First-principles data

[r²SCANh] rhombohedral In₅Cs₉Si₇O₂₆ (space group R3, #146): total spin moment = 0.00 μB per formula unit
[r2SCAN] hexagonal AlBe₇La₈Ge₄Si₄ (space group P6₃mc, #186) (remark: the magnetic order is undecided): magnetic moment = 3.81 μB per formula unit
[r2SCAN] Fe3Co4Ge2 (space group P-3m1): magnetic moment = 14.50 μB per formula unit
[r²SCAN+D4] α-V₂Zn₂O₇: magnetic moment = 0.00 μB/formula unit
[RPBE] marokite (Mn₂CaO₄) (remark: in its own antiferromagnetic order): magnetic moment = 0.00 μB/formula unit
[r²SCAN+rVV10] trigonal ZnBaO₂ (space group P3₁21, #152): total magnetic moment per formula unit = 0.00 μB
[r2SCAN] hexagonal SnCr₆Ti₆Ge₅ (space group P-6, #174): magnetic moment = 10.60 μB per formula unit
[r²SCAN+rVV10] trigonal Cr₂MnO₈ (space group P-3, #147) (remark: the magnetic order is undecided): total magnetic moment per formula unit = 3.00 μB